First-principles data

r2SCAN+rVV10 predicts that Bi3AsS3 in P21/m has a volume of 27.1 Å³/atom.
DFT (r2SCAN) predicts that Zr5Ru3 in P4/mmm has an elastic constant (C11) of 299 GPa, an elastic constant (C12) of 90.4 GPa, an elastic constant (C13) of 96.7 GPa, an elastic constant (C33) of 235 GPa, an elastic constant (C44) of 66.0 GPa and an elastic constant (C66) of 50.6 GPa.
DFT (r2SCAN) predicts that double perovskite IrMgSm2O6 has a volume of 11.9 Å³/atom.
hybrid DFT (HSE06) gives FeLa2LiO6 in R-3, #148 a volume of 11.2 Å³/atom.
DFT (r2SCAN) gives Ga3Zn13 in Amm2, #38 a reflectance (450 nm) of 61 %, a reflectance (550 nm) of 57 %, a reflectance (633 nm) of 56 % and a reflectance (650 nm) of 57 %.
r2SCAN+rVV10 predicts that amorphous Zr42Te58 oxide (remark: a learned potential made the glass) has a Cahill-Pohl minimum thermal conductivity at 300 K of 0.69 W/(m K), a Cahill-Pohl minimum thermal conductivity at high temperature of 0.73 W/(m K), a longitudinal speed of sound of 3.73 km/s and a transverse speed of sound of 2.16 km/s.
DFT (r2SCAN) gives TiO7I2 in Cmc2_1, #36 a powder d of 9.50 pm/V, a largest d with pump and harmonic polarised alike of 21.0 pm/V and a Miller ratio of 0.207 pm/V.
DFT (r2SCAN) predicts that beta-ZnC2O4 has an elastic constant (C44) of 59.3 GPa, an elastic constant (C55) of 33.2 GPa, an elastic constant (C66) of 26.5 GPa, an elastic constant (C15) of 25.4 GPa, an elastic constant (C25) of 2.7 GPa and an elastic constant (C35) of 5.4 GPa.
hybrid DFT (HSE06) predicts that wurtzite ZnO in P6_3mc, #186 (+0.75% shear deformation between [11-20] and [1-100]) has a computed smallest direct gap of 2.464 eV, a hole mass (harmonic mean over directions) of 0.721 m_e, an energy relative to the unstrained cell of 0.102 meV/atom and a shear stress of 0.351 GPa. Measurements on unstrained ZnO (P63mc) find a hole mass of 0.59 m_e (overall value). Measurements on unstrained ZnO (hexagonal, P63mc) find a band gap of 3.3 eV.
HSE06+D3 gives PtNa2S2 in Cmc2_1, #36 a highest vibration at Γ, without the longitudinal shift, in HSE06 of 380 cm⁻¹, a scattering efficiency of the strongest Raman line above 50 cm⁻¹ in HSE06 of 241.9 10⁻⁹ per cm and steradian, a share of the strongest Raman line in the spectrum's area, in HSE06 of 21 % and a scattering efficiency of all the Raman lines above 50 cm⁻¹, longitudinal ones aside, in HSE06 of 1142.4 10⁻⁹ per cm and steradian.
DFT (r2SCAN) predicts that the 189Os Mössbauer parameters of OsLi4H6 in R-3c, #167 has an isomer shift against a source of ¹⁸⁹Ir (Os) of 0.37 mm/s.
DFT (r2SCAN) gives a (110)-oriented pseudocubic Si3P4 surface in P-43m, #215 (top layer P, then 2 Si, from the bulk band edges) a surface electron affinity of 4.58 eV.
DFT (r2SCAN) gives V3KSe3 in P2_1/m, #11 (remark: the magnetic order is undecided) a net moment of 0.32 μB/atom.
r2SCAN+rVV10 predicts that PtBa5Sb2 in Pnma, #62 has a magnetisation of 0.010 T and a spin polarisation at Fermi level of -10 %.
DFT (PBEsol) gives the neutral Na vacancy (4-fold site) in Na2HOBr in P2_1/m, #11 (30-atom simulation cell, with respect to the elemental phases) a defect formation energy of 3.92 eV.
r2SCAN shifted to the HSE06 gap gives Na3LiAg4F8 in C2/m a refractive index at 589 nm (perpendicular to the ab plane) of 1.65, a refractive index at 589 nm (along b) of 1.67 and a refractive index at 589 nm (along a) of 1.68.
DFT (r2SCAN) predicts that MgCa2AsN in P4/mmm, #123 has a states at the Fermi level of 0.005 per eV per atom.
DFT (r2SCAN) predicts that Ta7P4 in C2/m has a mean Bader charge (Ta) of 0.94 e and a mean Bader charge (P) of -1.65 e.
DFT (r2SCAN) predicts that a (10-14)-oriented LiZr2As3O12 surface in R-3c, #167 (top layer O, then ZrO) has a surface energy of 0.78 J/m2.
DFT (r2SCAN) predicts that Ga2Cu4Y2Ca in C2/m, #12 has a unscreened plasma energy of free electrons of 3.64 eV, a least unscreened plasma energy over polarisations of 2.58 eV, a lowest plasmon of 12.83 eV, a plasmonic quality −ε1/ε2 at 633 nm of 0.69, a sunlight absorbed by an opaque piece of 36 % and a daylight through a 10 nm film of 35 %.
DFT (r2SCAN) predicts that Zn3Ni2Ca in P6/mmm, #191 has a quadrupole coupling size (Ni) of 9.63 MHz, a highest NQR line (Ni) of 4.81 MHz, a field gradient Vzz (Zn) of 7.08 ×10²¹ V/m², a field gradient's asymmetry (Zn) of 0.44, a quadrupole coupling size (Zn) of 20.9 MHz and a highest NQR line (Zn) of 6.05 MHz.
r2SCAN+U predicts that Mn3ZnO7 in R-3, #148 has a quadrupole coupling size (Mn) of 13.1 MHz and a highest NQR line (Mn) of 3.50 MHz.
Meep, on r2SCAN gives Pr4Te3Se in R-3m a wire-grid extinction ratio at 365 nm of 9.2 dB and a wire-grid transmittance at 365 nm of 78 %.
LAK predicts that YAl2 in Fd-3m has a lattice constant a of 7.892 Å. Measurements on YAl2 (Fd-3m) find a = 7.861 Å (Cu2Mg type).
DFT (r2SCAN) predicts that KAg3Ru2S6O24 in P-1, #2 has an energy of formation of -1.22 eV/atom.
DFT (r2SCAN) gives Ta4NiB in P4/mcc a quadrupole coupling size (Ni) of 5.31 MHz, a highest NQR line (Ni) of 2.66 MHz, a field gradient Vzz (B) of 1.20 ×10²¹ V/m², a field gradient's asymmetry (B) of 0.00, a quadrupole coupling size (B) of 1.18 MHz and a highest NQR line (B) of 0.591 MHz.
DFT (r2SCAN) gives Zn9Ti2Zr in R-3m, #166 (remark: metallic, and in good metals electrons carry most of the heat) a bulk over shear modulus of 1.68, a longitudinal sound speed of 5.40 km/s, a transverse sound speed of 3.11 km/s, a mean sound speed of 3.45 km/s, a Debye temperature of 417 K and a minimum lattice thermal conductivity of 1.1 W/(m K).
r2SCAN+rVV10 gives Im-3m Cs(111) on R-3c Cr2O3(0001) (remark: this method failed a lab check: work of separation) a work of separation of 1.35 J/m².
MACE-MPA-0 (machine-learned potential) gives AlKS2 in I-4m2, #119 a shear modulus (Hill average) of 20.93 GPa, a Young's modulus (Hill average) of 53.53 GPa, an elastic constant C11 of 102.7 GPa, an elastic constant C12 of 6.20 GPa, an elastic constant C13 of 18.14 GPa and an elastic constant C33 of 74.03 GPa.
DFT (r2SCAN) gives BaSeO3 in P21/m a highest phonon frequency of 814 cm-1, a highest longitudinal phonon frequency at gamma of 814 cm-1, a mean phonon frequency of 306 cm-1, a Debye temperature of the mean phonon frequency of 588 K, a widest phonon gap of 233 cm-1 and a zero point energy of 57.0 meV/atom.
hybrid DFT (HSE06) gives LiMnAs in P4/nmm a computed band gap of 1.41 eV.
DFT (r2SCAN) predicts that Ni9ZrHf2 in P4/mmm, #123 has a unscreened plasma energy of free electrons of 2.31 eV, a least unscreened plasma energy over polarisations of 2.23 eV, a lowest plasmon of 15.72 eV, a sunlight absorbed by an opaque piece of 41 %, a daylight through a 10 nm film of 9 % and a width of hyperbolic range of 0.00 eV.